With r2SCAN, we obtain for BaPd2In (Pmmn) a partial DOS of Ba 5d states at E_F per eV and Ba atom of 0.28, a partial DOS of Pd 4d states at E_F per eV and Pd atom of 0.13, a partial DOS of In 5s states at E_F per eV and In atom of 0.057 and a partial DOS of In 5p states at E_F per eV and In atom of 0.56.